Simulation summary

crystal; method; remark; low-frequency dielectric constant
Ta₂₂Hf₅.₉Ti₁.₈O₇₀.₃ glass; DFT-r2SCAN; a learned potential made the glass; 17.582
Si₂₁.₇Ca₈.₆B₄.₅Al₂.₆O₆₂.₆ glass; DFT-r2SCAN; a learned potential made the glass; 5.960
Hf₁₈.₇Si₁₁.₅Ta₂.₆O₆₇.₁ glass; DFT-r2SCAN; a learned potential made the glass; 12.085
Si₂₈.₆Ba₇.₁O₆₄.₃ glass; DFT-r2SCAN; a learned potential made the glass; 6.143